Simulation summary

| crystal | symmetry | method | result |
|---|---|---|---|
| trigonal CsCaAsI$_{6}$ | P312, No. 149 | r2SCAN+rVV10 | V$_{zz}$ at the I nucleus 45.2 ×10²¹ V/m²; (V$_{xx}$ − V$_{yy}$)/V$_{zz}$ at the I site 0.35; I NQCC (absolute value) 751 MHz; highest-frequency I NQR line 220 MHz |
| monoclinic ordered AgGa$_{2.5}$Al$_{2.5}$ | C2/m, No. 12 | r²SCAN | V$_{zz}$ at the Ag nucleus 2.19 ×10²¹ V/m²; (V$_{xx}$ − V$_{yy}$)/V$_{zz}$ at the Ag site 0.82 |
| TmIn3 | Pm-3m | r²SCAN | V$_{zz}$ at the Tm nucleus 0.00 ×10²¹ V/m²; V$_{zz}$ at the In nucleus 11.8 ×10²¹ V/m²; (V$_{xx}$ − V$_{yy}$)/V$_{zz}$ at the In site 0.00; In NQCC (absolute value) 221 MHz; highest-frequency In NQR line 36.9 MHz |
| triclinic C$_{24}$H$_{26}$Cr | P$\bar{1}$, No. 2 | r2SCAN+rVV10 | V$_{zz}$ at the Cr nucleus -4.11 ×10²¹ V/m²; (V$_{xx}$ − V$_{yy}$)/V$_{zz}$ at the Cr site 0.34; Cr NQCC (absolute value) 14.9 MHz; highest-frequency Cr NQR line 7.60 MHz |
| triclinic C$_{15}$H$_{15}$N$_{3}$O$_{5}$S | P$\bar{1}$, No. 2 | r2SCAN+rVV10 | V$_{zz}$ at the S nucleus 0.98 ×10²¹ V/m²; (V$_{xx}$ − V$_{yy}$)/V$_{zz}$ at the S site 0.62; S NQCC (absolute value) 1.65 MHz; highest-frequency S NQR line 0.873 MHz |
| Cs2Pt3S4 | Fmmm | r2SCAN+rVV10 | V$_{zz}$ at the Cs nucleus -5.65 ×10²¹ V/m²; (V$_{xx}$ − V$_{yy}$)/V$_{zz}$ at the Cs site 0.16; Cs NQCC (absolute value) 0.469 MHz; highest-frequency Cs NQR line 0.100 MHz; V$_{zz}$ at the S nucleus -4.00 ×10²¹ V/m²; (V$_{xx}$ − V$_{yy}$)/V$_{zz}$ at the S site 0.11 |
| rhombohedral Mn$_{3}$VS$_{6}$ | R3, No. 146 | r²SCAN | V$_{zz}$ at the V nucleus -0.02 ×10²¹ V/m² |
| tetragonal La$_{2}$MgCu$_{4}$Ga$_{3}$ | P$\bar{4}$m2, No. 115 | r²SCAN | V$_{zz}$ at the La nucleus 7.28 ×10²¹ V/m²; (V$_{xx}$ − V$_{yy}$)/V$_{zz}$ at the La site 0.30; La NQCC (absolute value) 36.2 MHz; highest-frequency La NQR line 7.69 MHz; V$_{zz}$ at the Mg nucleus 1.01 ×10²¹ V/m²; (V$_{xx}$ − V$_{yy}$)/V$_{zz}$ at the Mg site 0.00 |
| trigonal CsRbNpF$_{6}$ | P$\bar{3}$1c, No. 163 | r2SCAN+U | V$_{zz}$ at the Cs nucleus 6.08 ×10²¹ V/m²; (V$_{xx}$ − V$_{yy}$)/V$_{zz}$ at the Cs site 0.00; Cs NQCC (absolute value) 0.505 MHz; highest-frequency Cs NQR line 0.108 MHz; V$_{zz}$ at the Rb nucleus 3.83 ×10²¹ V/m²; (V$_{xx}$ − V$_{yy}$)/V$_{zz}$ at the Rb site 0.00 |
| orthorhombic Pd$_{2}$CuSn | Pmmn, No. 59 | r²SCAN | V$_{zz}$ at the Pd nucleus -2.15 ×10²¹ V/m²; (V$_{xx}$ − V$_{yy}$)/V$_{zz}$ at the Pd site 0.65; Pd NQCC (absolute value) 34.3 MHz; highest-frequency Pd NQR line 9.61 MHz; V$_{zz}$ at the Cu nucleus 1.33 ×10²¹ V/m²; (V$_{xx}$ − V$_{yy}$)/V$_{zz}$ at the Cu site 0.24 |
| orthorhombic TmSnGe | Cmcm, No. 63 | r²SCAN | V$_{zz}$ at the Sn nucleus -16.2 ×10²¹ V/m²; (V$_{xx}$ − V$_{yy}$)/V$_{zz}$ at the Sn site 0.13; V$_{zz}$ at the Ge nucleus -10.9 ×10²¹ V/m²; (V$_{xx}$ − V$_{yy}$)/V$_{zz}$ at the Ge site 0.74; Ge NQCC (absolute value) 51.8 MHz; highest-frequency Ge NQR line 8.24 MHz |
| hexagonal Ba$_{4}$SrIn$_{5}$Sn | P$\bar{6}$m2, No. 187 | r²SCAN | V$_{zz}$ at the Sr nucleus -4.13 ×10²¹ V/m²; (V$_{xx}$ − V$_{yy}$)/V$_{zz}$ at the Sr site 0.00; Sr NQCC (absolute value) 30.4 MHz; highest-frequency Sr NQR line 5.07 MHz; V$_{zz}$ at the Sn nucleus -4.15 ×10²¹ V/m²; (V$_{xx}$ − V$_{yy}$)/V$_{zz}$ at the Sn site 0.00 |
| cubic BaScO$_{3}$ | Pm$\bar{3}$m, No. 221 | r²SCAN | V$_{zz}$ at the Ba nucleus 0.00 ×10²¹ V/m²; V$_{zz}$ at the Sc nucleus 0.00 ×10²¹ V/m²; V$_{zz}$ at the O nucleus -4.24 ×10²¹ V/m²; (V$_{xx}$ − V$_{yy}$)/V$_{zz}$ at the O site 0.00; O NQCC (absolute value) 2.62 MHz; highest-frequency O NQR line 0.787 MHz |
| Ba3AlSb2O9 | P-3m1 | r²SCAN | V$_{zz}$ at the Al nucleus -0.10 ×10²¹ V/m²; (V$_{xx}$ − V$_{yy}$)/V$_{zz}$ at the Al site 0.00; Al NQCC (absolute value) 0.344 MHz; highest-frequency Al NQR line 0.103 MHz; V$_{zz}$ at the Sb nucleus -1.29 ×10²¹ V/m²; (V$_{xx}$ − V$_{yy}$)/V$_{zz}$ at the Sb site 0.00 |
| tetragonal USbTe | P4/nmm, No. 129 | r2SCAN+rVV10 | V$_{zz}$ at the Sb nucleus -39.8 ×10²¹ V/m²; (V$_{xx}$ − V$_{yy}$)/V$_{zz}$ at the Sb site 0.00; Sb NQCC (absolute value) 522 MHz; highest-frequency Sb NQR line 157 MHz; V$_{zz}$ at the Te nucleus -4.36 ×10²¹ V/m²; (V$_{xx}$ − V$_{yy}$)/V$_{zz}$ at the Te site 0.00 |
| Y2PdSn4 | Amm2 | r²SCAN | V$_{zz}$ at the Pd nucleus -0.79 ×10²¹ V/m²; (V$_{xx}$ − V$_{yy}$)/V$_{zz}$ at the Pd site 0.96; Pd NQCC (absolute value) 12.6 MHz; highest-frequency Pd NQR line 3.37 MHz |
| rhombohedral Zr$_{4}$CuC$_{2}$N | R$\bar{3}$m, No. 166 | r²SCAN | V$_{zz}$ at the N nucleus -0.58 ×10²¹ V/m²; (V$_{xx}$ − V$_{yy}$)/V$_{zz}$ at the N site 0.00; N NQCC (absolute value) 0.287 MHz; highest-frequency N NQR line 0.215 MHz |
| tetragonal TiVGa | P4/nmm, No. 129 | r²SCAN | V$_{zz}$ at the Ti nucleus 0.20 ×10²¹ V/m²; (V$_{xx}$ − V$_{yy}$)/V$_{zz}$ at the Ti site 0.00; Ti NQCC (absolute value) 1.22 MHz; highest-frequency Ti NQR line 0.262 MHz; V$_{zz}$ at the V nucleus 1.67 ×10²¹ V/m²; (V$_{xx}$ − V$_{yy}$)/V$_{zz}$ at the V site 0.00 |
| rhombohedral Sc$_{4}$Ag$_{2}$ZnIn | R$\bar{3}$m, No. 166 | r²SCAN | V$_{zz}$ at the Ag nucleus -0.02 ×10²¹ V/m²; V$_{zz}$ at the Zn nucleus 0.80 ×10²¹ V/m²; (V$_{xx}$ − V$_{yy}$)/V$_{zz}$ at the Zn site 0.00; Zn NQCC (absolute value) 2.35 MHz; highest-frequency Zn NQR line 0.705 MHz; V$_{zz}$ at the In nucleus -0.70 ×10²¹ V/m² |
| K2PbPaS4 | P2/m | r2SCAN+rVV10 | V$_{zz}$ at the Pb nucleus 5.89 ×10²¹ V/m²; (V$_{xx}$ − V$_{yy}$)/V$_{zz}$ at the Pb site 0.08 |
| tetragonal Y$_{2}$Sc$_{2}$Si$_{2}$O | I4/mmm, No. 139 | r²SCAN | V$_{zz}$ at the Si nucleus -0.33 ×10²¹ V/m²; (V$_{xx}$ − V$_{yy}$)/V$_{zz}$ at the Si site 0.00; V$_{zz}$ at the O nucleus 3.09 ×10²¹ V/m²; (V$_{xx}$ − V$_{yy}$)/V$_{zz}$ at the O site 0.00; O NQCC (absolute value) 1.91 MHz; highest-frequency O NQR line 0.574 MHz |
| Co4Ir | I4/m | r²SCAN | V$_{zz}$ at the Co nucleus -1.03 ×10²¹ V/m²; (V$_{xx}$ − V$_{yy}$)/V$_{zz}$ at the Co site 0.74; Co NQCC (absolute value) 10.5 MHz; highest-frequency Co NQR line 2.12 MHz |
| monoclinic CaAg$_{3}$In$_{2}$ | C2/m, No. 12 | r²SCAN | V$_{zz}$ at the Ca nucleus 0.96 ×10²¹ V/m²; (V$_{xx}$ − V$_{yy}$)/V$_{zz}$ at the Ca site 0.09; Ca NQCC (absolute value) 0.946 MHz; highest-frequency Ca NQR line 0.203 MHz |
| cubic Y$_{4}$NiIn | F$\bar{4}$3m, No. 216 | r²SCAN | V$_{zz}$ at the Ni nucleus 6.42 ×10²¹ V/m²; (V$_{xx}$ − V$_{yy}$)/V$_{zz}$ at the Ni site 0.00; Ni NQCC (absolute value) 25.2 MHz; highest-frequency Ni NQR line 12.6 MHz; V$_{zz}$ at the In nucleus 11.0 ×10²¹ V/m²; (V$_{xx}$ − V$_{yy}$)/V$_{zz}$ at the In site 0.00 |
| triclinic Sr$_{4}$PbPt$_{4}$O$_{11}$ | P$\bar{1}$, No. 2 | r²SCAN | V$_{zz}$ at the Pb nucleus -30.6 ×10²¹ V/m²; (V$_{xx}$ − V$_{yy}$)/V$_{zz}$ at the Pb site 0.52 |
| Sc2HfGe2 | P4/mbm | r²SCAN | V$_{zz}$ at the Sc nucleus 0.94 ×10²¹ V/m²; (V$_{xx}$ − V$_{yy}$)/V$_{zz}$ at the Sc site 0.16; Sc NQCC (absolute value) 5.03 MHz; highest-frequency Sc NQR line 1.07 MHz; V$_{zz}$ at the Hf nucleus 12.4 ×10²¹ V/m²; (V$_{xx}$ − V$_{yy}$)/V$_{zz}$ at the Hf site 0.00 |
| LaScNi2Ge2 | P-3m1 | r²SCAN | V$_{zz}$ at the La nucleus -5.64 ×10²¹ V/m²; (V$_{xx}$ − V$_{yy}$)/V$_{zz}$ at the La site 0.00; La NQCC (absolute value) 28.1 MHz; highest-frequency La NQR line 6.02 MHz; V$_{zz}$ at the Sc nucleus 1.83 ×10²¹ V/m²; (V$_{xx}$ − V$_{yy}$)/V$_{zz}$ at the Sc site 0.00 |
| tetragonal NbNi$_{2}$Zn | P4/mmm, No. 123 | r²SCAN | V$_{zz}$ at the Nb nucleus -3.15 ×10²¹ V/m²; (V$_{xx}$ − V$_{yy}$)/V$_{zz}$ at the Nb site 0.00; Nb NQCC (absolute value) 24.4 MHz; highest-frequency Nb NQR line 4.07 MHz; V$_{zz}$ at the Ni nucleus -0.66 ×10²¹ V/m²; (V$_{xx}$ − V$_{yy}$)/V$_{zz}$ at the Ni site 0.00 |
| Sr2Rh3PtSb4 | P-4m2 | r²SCAN | V$_{zz}$ at the Sr nucleus 0.56 ×10²¹ V/m²; (V$_{xx}$ − V$_{yy}$)/V$_{zz}$ at the Sr site 0.04; Sr NQCC (absolute value) 4.12 MHz; highest-frequency Sr NQR line 0.687 MHz |
| Fe2AlSi | Pm-3m | r²SCAN | V$_{zz}$ at the Fe nucleus 0.20 ×10²¹ V/m²; (V$_{xx}$ − V$_{yy}$)/V$_{zz}$ at the Fe site 0.00 |
| monoclinic NaTlW$_{2}$O$_{8}$ | P2/c, No. 13 | r²SCAN | V$_{zz}$ at the W nucleus 14.4 ×10²¹ V/m²; (V$_{xx}$ − V$_{yy}$)/V$_{zz}$ at the W site 0.97 |
| monoclinic Na$_{3}$AlSe$_{3}$ | P2$_{1}$/c, No. 14 | r2SCAN+rVV10 | V$_{zz}$ at the Al nucleus 1.47 ×10²¹ V/m²; (V$_{xx}$ − V$_{yy}$)/V$_{zz}$ at the Al site 0.66; Al NQCC (absolute value) 5.22 MHz; highest-frequency Al NQR line 1.46 MHz |